[PET-OMat-S (machine-learned potential)] orthorhombic yttrium cobalt arsenide (Y3Co4As4) in #71: volume of the unit cell (Z = 2) = 375.5 Å³
[GGA-PBEsol] trigonal copper indium scandium oxide (Cu2InScO4) in #164: volume of the unit cell = 104.1 Å³, number of atoms in the cell = 8